Computed values

crystal & space group & method & rms displacement along one axis at 0 K (Cu) [Å] & rms displacement along one axis at 0 K (Hg) [Å] & rms displacement along one axis at 0 K (Sn) [Å] & rms displacement along one axis at 0 K (Te) [Å] & rms displacement along one axis at 0 K (Se) [Å] \\
\hline
SnHgCu$_2$TeSe$_3$ & Cm, no. 8 & r2SCAN+rVV10 & 0.055 & 0.045 & 0.040 & 0.040 & 0.045 \\